Calculated properties

1. CaMgVI6 [P312]: PET-OMat-S+D3(BJ) (machine-learned potential) volume of the conventional unit cell 310.9 Å³, number of formula units Z 1
2. strontium hafnium oxide [P4/mbm]: PBE volume of the conventional unit cell (10 atoms) 139.4 Å³